Calculated properties

Q: What does r2SCAN meta-GGA give for V2CrAl in P4/mmm, tetragonal?
A: The normalized volume derivative of the magnetic moment, (V/M)(dM/dV) is 3.10 and the bulk modulus is 119 GPa.

Q: What does r2SCAN meta-GGA give for WMn4Ru in F-43m, cubic?
A: The normalized volume derivative of the magnetic moment, (V/M)(dM/dV) is 2.49 and the bulk modulus is 182 GPa.

Q: What does r2SCAN meta-GGA give for Cr4GaGeC2 in P-6m2, hexagonal?
A: The normalized volume derivative of the magnetic moment, (V/M)(dM/dV) is 1.68 and the bulk modulus is 124 GPa.

Task: estimate the r2SCAN meta-GGA result for HfTiMnRu in F-43m, cubic.
Answer: normalized volume derivative of the magnetic moment, (V/M)(dM/dV) 8.79 and bulk modulus 138 GPa

Task: estimate the r2SCAN meta-GGA result for Ta3Co5B2 in P4/mbm.
Answer: normalized volume derivative of the magnetic moment, (V/M)(dM/dV) 1.10 and bulk modulus 258 GPa

Task: estimate the r2SCAN meta-GGA result for Mn2CoPd9 in P4/mmm.
Answer: normalized volume derivative of the magnetic moment, (V/M)(dM/dV) 0.11 and bulk modulus 167 GPa

Q: What does r2SCAN meta-GGA give for VCo6Ga5 in Cmmm?
A: The normalized volume derivative of the magnetic moment, (V/M)(dM/dV) is 2.15 and the bulk modulus is 184 GPa.

Q: What does r2SCAN meta-GGA give for ordered Sc2In0.5Al0.5 in P-6m2, hexagonal?
A: The normalized volume derivative of the magnetic moment, (V/M)(dM/dV) is 0.32 and the bulk modulus is 72.0 GPa.

Q: What does r2SCAN meta-GGA give for BaIrO3 in C2/c, monoclinic?
A: The normalized volume derivative of the magnetic moment, (V/M)(dM/dV) is 0.49 and the bulk modulus is 139 GPa.

Task: estimate the r2SCAN meta-GGA result for Mn3Ir in P4/mmm, tetragonal.
Answer: normalized volume derivative of the magnetic moment, (V/M)(dM/dV) 0.74 and bulk modulus 142 GPa

Q: What does r2SCAN meta-GGA give for NiCo2Te4 in C2/m, monoclinic?
A: The normalized volume derivative of the magnetic moment, (V/M)(dM/dV) is 10.1 and the bulk modulus is 70.5 GPa.

Task: estimate the r2SCAN meta-GGA result for FeSn3 in I4_1/acd, tetragonal.
Answer: normalized volume derivative of the magnetic moment, (V/M)(dM/dV) 1.04 and bulk modulus 59.8 GPa